Simulation summary

| Compound | Symmetry | Method | Remark | Result |
|---|---|---|---|---|
| FeS6Ta2 | #12 | rVV10 | - | near-Fermi-level density of states (DOS, window half-width ≈ 0.4 eV) 0.360 states/eV per atom; degree of spin polarisation around E_F -59.32 %; highest spin magnetic moment among all atomic sites 2.146 μB |
| Heusler Co2TiAl | Fm-3m | r2SCAN | - | volume per atom 12.3 Å3/atom |
| Ag2S2Sr | #141 | SevenNet-0 (machine-learned potential) | - | heat of formation -0.90 eV per atom |
| AcCuOS | #129 | r2SCAN | - | heat of formation -2.24 eV per atom |
| CdSe0.6875S0.3125/MgTe0.3125Se0.6875 heterojunction grown on GaSb(110) | - | HSE06+SOC | - | band offset CBM(MgSe0.6875Te0.3125) − CBM(CdS0.3125Se0.6875) 1.273 eV; band offset VBM(CdS0.3125Se0.6875) − VBM(MgSe0.6875Te0.3125) 0.078 eV; calculated band gap E_g of CdSe0.6875S0.3125 1.473 eV; calculated band gap E_g of MgTe0.3125Se0.6875 2.824 eV |
| BiCa2KO5 | #71 | HSE06 | - | lattice constant a 4.152 angstrom; cell length b 6.021 angstrom; cell parameter along the c axis 11.08 angstrom; theoretical density 4.896 g/cm^3; avg. NN distance r_NN 2.212 angstrom |
| Cs2LiUCl6 | Fm-3m | r2SCAN+U | - | U local moment 2.71 μB |
| CuNi9O10 | P-1 | Meep, on r2SCAN+U with the gap of HSE06 | - | extinction ratio of the wire-grid polariser at a wavelength of 248 nm 3.7 dB; WGP transmittance at 248 nm 89 % |
| AuCu4Hf | #216 | MACE-MPA-0 (machine-learned potential) | - | volume per atom 13.9 Å3/atom |
| I6LiRbTe | #149 | r2SCAN+rVV10 | - | asymmetry parameter η of the Te EFG tensor 0.00; electric field gradient (EFG) V_zz at iodine nuclei 61.4 ×10²¹ V/m²; asymmetry parameter η of the I EFG tensor 0.15; unsigned quadrupole coupling constant (QCC) of I 1022 MHz; highest NQR transition frequency for I 305 MHz |
| CuAu (101)/α-cristobalite-type SiO2 (001) | - | r2SCAN+rVV10 with HSE06 band edges | - | electron injection barrier 3.76 eV |
| P4/nmm CuMnAs(001) on P-4m2 Ga2AsP(100) [zincblende (110)] | - | r2SCAN+rVV10 | this method failed a lab check: work of separation | interfacial work of separation 2.09 J/m2 |
| FeRuSiTi | #216 | r2SCAN | - | maximum polar-mode LO frequency ω_LO 407 1/cm |
| PbF2 (110) on top of HfS3 (001) | - | r2SCAN+rVV10 | - | interfacial work of separation 0.245 J/m2; minimum atom–atom distance between film and substrate 3.35 angstrom; interfacial dipole shift 0.0352 eV |
| D019 Ir3W | - | r2SCAN | - | density of states at the Fermi level 0.50 per eV per atom |
| RbAgRuF6 | P312 | r2SCAN | - | Curie–Weiss temperature 0.25 K |